Formula  Space group  Theory  Remark  Volume of the conventional unit cell (24 atoms) [Å³]  Volume per atom [Å³]
TiSiO4  F-43m, cubic  DFT (PBE)  doubtful  506.7  21.11